First-principles data

According to r²SCAN, the Sr₅Al₆(100) surface (C2/m) has a surface formation energy of 0.38 J/m2.

At the r2SCAN+rVV10 level, SrPd₄Bi₁₂ (Im-3) shows a D(EF) of 0.52 per eV per atom.

At the HSE06 level, NaSi (C2/c) shows a calculated band gap Eg of 1.68 eV.

According to r²SCAN, amorphous Co-B-Ta-P (26 at.% B, 8 at.% Ta and 7 at.% P, balance Co) (remark: a learned potential made the glass) has a mass per unit volume of 9.094 g/cm^3 and a formation energy of -0.121 eV per atom.

According to r²SCAN, the 155Gd Mössbauer spectrum of GdMnTeO6 (C2/c) has an isomer shift δ at the Gd site referred to a source embedded in SmPd₃ of 0.55 mm/s, an eQV_zz(Gd) of -5.27 mm/s, a Vzz(Gd) of -12.0 ×10²¹ V/m² and a Gd-site field-gradient asymmetry parameter of 0.26.

According to r2SCAN+rVV10, BaLaAgTe₂Se (Cmcm) has a C44 of 22.3 GPa, a C55 of 23.5 GPa and a C66 of 32.5 GPa.

According to r²SCAN, Rb₃Pm₂SmO₆ (C2/m) has an electron effective mass in a direction tilted 2 degrees from the perpendicular to the ab plane of 0.62 m_e and an electron effective mass perpendicular to that direction of 0.60 m_e.

According to HSE06, Li₂MgNb₄O₈ (R-3m) has an E_form of -2.52 eV per atom.